Crystal & Space group & Theory & Theoretical band gap [eV] \\
\hline
BaMgPt$_{2}$In & I$\bar{4}$m2 & r2SCAN & 0.00 \\
Zn$_{2}$Pt$_{3}$O$_{8}$ & C2/m & HSE06 & 2.66 \\